Compound	Space group	Method	Remark	Result
BaSrBi	P4/nmm	r²SCAN+rVV10	-	shear modulus G 18.2 GPa; Young's modulus 44.4 GPa; transverse contraction ratio 0.22; volumetric mass density 5.74 g/cm^3; hydrostatic bulk modulus 26.5 GPa; Ranganathan–Ostoja-Starzewski anisotropy index 0.49
MoSnS4	Pmmn	hybrid DFT (HSE06)	doubtful: it includes the strain energy of another functional's geometry	formation energy -0.28 eV atom⁻¹